First-principles data

Crystal, Symmetry, Theory, Result
hexagonal ZrSiC2, "P63mc, hexagonal", DFT (PBEsol), volume of the conventional unit cell (8 atoms) 105.3 Å³
trigonal Ga2Al2Te2SeS, "P3m1, trigonal", PBE+D3(BJ), volume of the conventional unit cell 212.8 Å³; number of formula units Z 1; volume per atom 26.60 Å³
trigonal Ga2AlAs2Sb, "P3m1, trigonal", DFT (PBEsol), conventional cell volume (6 atoms) 148.9 Å³; volume per atom 24.81 Å³
tetragonal Mn2Na3GeP, "P4mm, tetragonal", DFT (PBE), unit-cell volume 136.2 Å³; number of atoms in the cell 7
triclinic Au4Mg2Se5S3, "P1, triclinic", HSE06 hybrid DFT, cell volume V 296.4 Å³; number of atoms in the cell 14
YZrAs2, R-3m, r2SCAN meta-GGA, "unit-cell volume (hexagonal axes, Z = 3) 266.7 Å³"
rhombohedral ZnMgO2, "R-3m, rhombohedral", HSE06 hybrid DFT, volume of the unit cell (hexagonal axes) 114.1 Å³; number of formula units Z 3
rhombohedral Cr3Mn3Ge2, "R32, rhombohedral", HSE06 hybrid DFT, "unit cell volume (hexagonal axes, 24 atoms) 269.1 Å³; volume per atom 11.21 Å³"
tetragonal SnAgNi, "I4/mmm, tetragonal", r2SCAN meta-GGA, unit cell volume (Z = 4) 209.6 Å³
Ag31Au(SO4)8Te8, R3, r2SCANh, unit cell volume (hexagonal axes) 4008 Å³; number of formula units Z 3
monoclinic CoY3C4, "C2/m, monoclinic", r2SCAN+rVV10, volume of the unit cell 229.0 Å³; number of formula units Z 2; volume per atom 14.31 Å³
trigonal Al3BAs3Sb, "P3m1, trigonal", HSE06 hybrid DFT, unit cell volume (Z = 1) 176.6 Å³; volume per atom 22.07 Å³
Re4S3Se5, P3m1, HSE06+D3(BJ), conventional cell volume 209.2 Å³; number of formula units Z 1
orthorhombic BiSb3Se6, "Pmn21, orthorhombic", HSE06+D3(BJ), volume of the conventional unit cell 516.2 Å³; number of atoms in the cell 20; volume per atom 25.81 Å³
triclinic V2BaO5F, "P1, triclinic", r2SCAN+U, volume of the unit cell (9 atoms) 139.0 Å³
KMo3Se3, P63/m, CHGNet 0.3.0 (machine-learned potential), unit cell volume (14 atoms) 343.1 Å³
monoclinic MgSr2GeN, "P21/m, monoclinic", vdW-DF2, unit cell volume 263.1 Å³; number of formula units Z 2
hexagonal W3NbS8, "P-6m2, hexagonal", PBE+D3(BJ), volume of the unit cell 211.8 Å³; number of formula units Z 1; volume per atom 17.65 Å³
orthorhombic AuCsSe, "Cmcm, orthorhombic", r2SCAN+rVV10, unit cell volume (12 atoms) 418.1 Å³
orthorhombic Sc4GeSi2Te, "Cmcm, orthorhombic", r2SCAN+rVV10, unit-cell volume (32 atoms) 641.3 Å³
YZnGaO4, R3m, DFT (PBE), volume of the conventional unit cell (hexagonal axes) 269.2 Å³; number of formula units Z 3
monoclinic YScSe3, "P21/m, monoclinic", SevenNet-l3i5 (machine-learned potential), unit-cell volume (10 atoms) 272.8 Å³
Cu3Zn, I4/mmm, r2SCAN+SOC, volume of the unit cell 95.27 Å³; number of atoms in the cell 8; volume per atom 11.91 Å³
tetragonal Sn7Be8TaAs16, "I-4, tetragonal", r2SCANh, unit-cell volume (64 atoms) 1408 Å³